Simulation summary

Crystal; Symmetry; Case; Method; Result
K3CeSb2S8; P2_1/c; -; DFT-r2SCAN; volume 30.7 Å³/atom
alpha-NiMoO4; C2/m; absolute temperature 300 K; r²SCAN+U; "lattice thermal conductivity 5.0 W/(m K); isotopically pure lattice thermal conductivity 5.1 W/(m K); lattice thermal conductivity in 100 nm grains 3.4 W/(m K); lattice thermal diffusivity 2.0 mm²/s; isochoric heat capacity 2.50 MJ/(m³ K); heat capacity weighted anharmonic linewidth percent of frequency 2.1"
Rb3Bi2Br3Cl6; P321; -; r²SCAN+rVV10; "electrons per atom (filled shells, Rb 4p) 6.0; band centre from the valence band top (filled shells, Rb 4p) -9.85 eV; electrons per atom (filled shells, Bi 6s) 2.0; band centre from the valence band top (filled shells, Bi 6s) -9.30 eV; electrons per atom (filled shells, Bi 6p) 1.9; electrons per atom (filled shells, Br 4p) 5.5"
Nb2W intermetallic; I4/mmm; (001) slab, 14.6 Å thick; PBEsol+DMFT; "largest lasting moment of a d shell in the paramagnet 0.244 μB; largest instantaneous moment of a d shell 1.786 μB; mass enhancement of the quasiparticles 1.110"